First-principles data

## tetragonal Mo4ZrN4 [I4/m, No. 87]
r2SCAN+SOC results
cell volume: 200.3 Å³
number of atoms in the cell: 18

## orthorhombic Ca2GeAs2 [Cmc2_1, No. 36]
r2SCAN meta-GGA results
volume of the unit cell (20 atoms): 488.4 Å³

## HgMg2SeTe2 [P3m1]
SevenNet-l3i5 (machine-learned potential) results
cell volume (6 atoms): 196.8 Å³

## BaMnSb2O8 [C2/m]
MACE-MPA-0 (machine-learned potential) results
conventional cell volume (Z = 2): 392.0 Å³
volume per atom: 16.33 Å³

## cristobalite-type boron arsenate
AM05 results
unit cell volume: 137.1 Å³
number of formula units Z: 2

## Cs2KH6N3 [Cm]
r2SCAN meta-GGA results
conventional cell volume: 411.7 Å³
number of atoms in the cell: 24

## tetragonal TaIr2Zn [I4/mmm, No. 139]
r2SCAN meta-GGA results
unit cell volume: 118.6 Å³
number of formula units Z: 2

## rhombohedral Pb7S2SeTe4 [R3m, No. 160]
r2SCAN meta-GGA results
unit-cell volume (hexagonal axes): 1325 Å³
number of formula units Z: 3

## monoclinic VPd6Au2 [C2/m, No. 12]
r2SCAN meta-GGA results
unit-cell volume: 276.6 Å³
number of formula units Z: 2

## Mg2C [Fm-3m]
DFT-LDA results
cell volume (Z = 4): 153.8 Å³

## hexagonal TaSnS2Te2 [P-6m2, No. 187]
rev-vdW-DF2 results
unit cell volume (Z = 1): 146.8 Å³

## monoclinic GeSi3O8 [C2, No. 5]
rigid-ion Morse (force field) results
unit cell volume: 347.7 Å³
number of formula units Z: 2

## tetragonal thallium indium selenide [I4/mcm, No. 140]
rVV10 results
cell volume V (Z = 4): 469.8 Å³
volume per atom: 29.36 Å³

## Sr2ZnRuO6 [C2/m]
r2SCAN meta-GGA results
unit cell volume: 244.6 Å³
number of formula units Z: 2

## orthorhombic Al4NP3 [Amm2, No. 38]
DFT (PBEsol) results
cell volume V: 279.8 Å³
number of atoms in the cell: 16

## tetragonal Nb2WAl [P4/mmm, No. 123]
PET-OMAD-S (machine-learned potential) results
unit cell volume (Z = 1): 66.20 Å³

## NaHgPbSb [F-43m]
r2SCAN meta-GGA results
cell volume V (16 atoms): 455.9 Å³
volume per atom: 28.49 Å³

## orthorhombic Be2Al3As3I4 [C222_1, No. 20]
HSE06+D3 results
volume of the conventional unit cell: 1251 Å³
number of atoms in the cell: 48

## orthorhombic AgZn2InS4 [Pmn2_1, No. 31]
HSE06 hybrid DFT results
conventional cell volume (Z = 2): 355.8 Å³
volume per atom: 22.24 Å³

## rhombohedral Ce6TaO12 [R-3, No. 148]
r2SCAN meta-GGA results
cell volume V (hexagonal axes, 57 atoms): 866.4 Å³

## tetragonal RbBaCl3 [P4/mbm, No. 127]
DFT (PBEsol) results
volume of the conventional unit cell (10 atoms): 376.7 Å³

## delafossite InCuO2
r2SCAN meta-GGA results
cell volume (hexagonal axes, 12 atoms): 165.1 Å³

## AlPN2 [Pmn21]
r2SCAN meta-GGA results
cell volume (8 atoms): 103.1 Å³

## trigonal YAl2N3 [P-3m1, No. 164]
DFT (PBE) results
volume of the unit cell: 63.10 Å³
number of atoms in the cell: 6